Calculated properties

rhombohedral NaY2F7 (space group R-3m); an estimate of Ce³⁺'s light (r2SCAN+U ΔSCF and a learned potential's force constants, scaled to measurement); estimated Ce³⁺ 5d–4f photoluminescence (PL) energy: 3.98 eV